r²SCAN run on Ir2RhSc3 (P-3m1) finished: bulk modulus = 170 GPa
r²SCAN run on Hf2(CN2)N2 (P-3m1) finished: bulk modulus = 179 GPa
r²SCAN run on La3Ga2AlO9 (P-3m1) finished: bulk modulus = 204 GPa
PBE+D3, Reuss's bound, as under hydrostatic pressure run on rhombohedral elemental bismuth finished: bulk modulus = 38 GPa; vs observed: bulk modulus 33 GPa (298 K)
r²SCAN run on Ga2FeSe3S (P1) finished: bulk modulus = 43 GPa
r²SCAN run on YSc2Pd3 (P4/mmm) finished: bulk modulus = 112 GPa
r²SCAN run on Sn2Ta (Fddd) finished: bulk modulus = 112 GPa
r²SCAN run on CoScP (Pnma) finished: bulk modulus = 155 GPa
r²SCAN run on AlIrO4 (Cmmm) finished: bulk modulus = 251 GPa
r²SCAN run on IrRhCr2 (Pmm2) finished: bulk modulus = 203 GPa
GGA-PBEsol run on Ga3BAsSb2P (Pm) finished: bulk modulus = 69 GPa
r²SCAN run on TaSrO3 (P4/mbm) finished: bulk modulus = 187 GPa
r²SCAN run on SnRh2Sb (P21/m) finished: bulk modulus = 144 GPa
GGA-PBEsol run on AgZr2Y2 (I4/mmm) finished: bulk modulus = 74 GPa
r²SCAN run on Rh6FeMg5 (Immm) finished: bulk modulus = 138 GPa
r²SCAN run on Ba2MgPd4Ga3 (P-4m2) finished: bulk modulus = 70 GPa
r²SCAN run on bismuth tetratitanate (C2/c) finished: bulk modulus = 125 GPa
r²SCAN run on LaCo6Zn6 (Immm) finished: bulk modulus = 117 GPa
r2SCAN+rVV10 run on C6H6BrClKNO3S (P21/c) finished: bulk modulus = 16 GPa
r²SCAN run on Nb3CaO6 (Immm) finished: bulk modulus = 184 GPa
r2SCAN+U run on CaCrO3 (Pnma) finished: bulk modulus = 194 GPa; vs observed: bulk modulus 189 GPa (perovskite, 298 K, high-pressure x-ray diffraction)
r²SCAN run on Pd3CaP (Aea2) finished: bulk modulus = 109 GPa
LAK run on Mn2BaP2 (I4/mmm) finished: bulk modulus = 53 GPa
r²SCAN run on Al4CuCo2 (I4/mmm) finished: bulk modulus = 122 GPa
r²SCAN run on CrV (Pm-3m) finished: bulk modulus = 136 GPa
MACE-MPA-0 (machine-learned potential) run on CuIrSr2C (P4/mmm) finished: bulk modulus = 58 GPa
r²SCAN run on CuScSi2 (Cmcm) finished: bulk modulus = 119 GPa
SevenNet-l3i5 (machine-learned potential) run on FeCoNi2 (Pmmm) finished: bulk modulus = 194 GPa
r²SCAN run on BaRhIrSn2 (P4/nmm) finished: bulk modulus = 99 GPa
HSE12 run on AgCuZn2 (Imma) finished: bulk modulus = 96 GPa
r²SCAN run on GaInCu2S4 (I-4) finished: bulk modulus = 79 GPa
r²SCAN run on Ag5Ba6 (Immm) finished: bulk modulus = 22 GPa